Simulation summary

PBEsol run on Li₂Rb₂SeTe in P4mm finished: formation energy = -1.12 eV per atom
r2SCAN run on InSi₂Sr₂ in P4/mbm finished: formation energy = -0.44 eV per atom
r2SCAN+U run on BaMn8O16 in P2/c finished: formation energy = -2.06 eV per atom
optB88-vdW run on Ag₂AuS₄TiTl in P4̄2m finished: formation energy = -0.63 eV per atom